DFT results

We ran phonons alone in PBEsol, at 300 K on lanthanum ruthenium silicide (LaRu$_{2}$Si$_{2}$) (space group I4/mmm, tetragonal) and found that its mean free path of electrons at 300 K is 10.5 nm. When intermetallic Ca$_{2}$Pd$_{3}$Zn (space group R-3m, rhombohedral) is calculated with phonons alone in PBEsol, at 300 K, the mean free path of electrons at 300 K is 20.1 nm. We ran phonons alone in PBEsol, at 300 K on Sc2Mg3Cd3 (space group P-4m2) and found that its mean free path of electrons at 300 K is 13.0 nm. When yttrium nickel aluminum germanide (YNiAl$_{4}$Ge$_{2}$) (space group R-3m, rhombohedral) is calculated with phonons alone in PBEsol, at 300 K, the mean free path of electrons at 300 K is 20.8 nm. We ran phonons alone in r2SCAN, at 300 K on calcium iridium germanide (CaIr$_{2}$Ge$_{2}$) (space group I4/mmm, tetragonal) and found that its mean free path of electrons at 300 K is 12.7 nm. When yttrium iridium carbide (YIrC$_{2}$) (space group Amm2, orthorhombic) is calculated with phonons alone in PBEsol, at 300 K, the mean free path of electrons at 300 K is 7.0 nm. We ran phonons alone in PBEsol, at 300 K on cubic perovskite BaMoO3 (space group Pm-3m) and found that its mean free path of electrons at 300 K is 11.7 nm. We ran phonons alone in PBEsol, at 300 K on actinium nickel chloride (Ac$_{2}$Ni$_{2}$Cl) (space group P-6m2, hexagonal) and found that its mean free path of electrons at 300 K is 3.5 nm. We ran phonons alone in PBEsol, at 300 K on TiTaB4 (space group P6/mmm) and found that its mean free path of electrons at 300 K is 17.7 nm. When Zr2SiAsPo2 (space group P-4m2) is calculated with phonons alone in PBEsol, at 300 K, the mean free path of electrons at 300 K is 13.9 nm.